* Ta2Cr2MoFe (space group C2/m): MS1 (remark: another spin order may be lower) net magnetic moment 3.22 μB per formula unit
* LaRh (space group P213): r2SCAN+rVV10 net moment 0.00 μB/formula unit
* NbO2(ClO2) (space group Cc): r2SCAN+rVV10 total magnetic moment per formula unit 0.00 μB
* NaBi2 (space group P-421m): r2SCAN+rVV10 magnetic moment 0.00 μB per formula unit
* spinel CdAl2O4: r2SCAN meta-GGA net magnetic moment 0.00 μB per formula unit
* PdPtAg2Cd4 (space group P4/mmm): r2SCAN+rVV10 magnetic moment 0.00 μB per formula unit
* Mg6NiTe2 (space group P-62m): r2SCAN+rVV10 magnetic moment 0.00 μB/formula unit
* Hf3V2S10 (space group C2/m): rVV10 (remark: another spin order may be lower) net moment per formula unit 2.02 μB
* VAs2O5 (space group C2/c): r2SCAN+U magnetic moment 0.00 μB/formula unit
* Cu2OF2 (space group Ibam): r2SCAN meta-GGA net moment per formula unit 2.0 μB
* painite (CaAl9ZrO15(BO3)): r2SCAN meta-GGA magnetic moment per formula unit 0.00 μB
* Ag3As2 (space group P-3m1): r2SCAN+rVV10 magnetic moment 0.00 μB/formula unit